Calculated properties

a-B₅₉H₂₇N₁₄ (density 2.428 g/cm³) | r2SCAN+rVV10 (remark: a learned potential made the glass; the glass is under strong stress; the alloy has partly unmixed; this method failed its lab check; its conductivities tend to be low) | Allen-Feldman thermal conductivity (600 K): 2.06 W/(m K)
KNa₂PO₄ (space group #14) | r2SCAN | volume: 14 Å³/atom
LaIrPt (space group #74) | MS-B86bl | density of states within about 0.2 eV of the Fermi level: 0.665 states/eV per atom
Ca₂GdSbO₆ (space group #7) | r2SCAN | electron density of states mass: 0.69 m_e | effective density of conduction states at 300 K: 1.4e+19 per cm³ | distance to the next conduction band of its spin: 0.11 eV | distance to the conduction bottom of the other spin: 0.11 eV | hole mass: 5.4 m_e | hole density of states mass: 6.9 m_e